| Compound | Space group | Functional | Volume per atom [A^3/atom] |
|---|---|---|---|
| CuIn₃Sb₂Te₂ | Fmm2 | r²SCANh | 32.7 |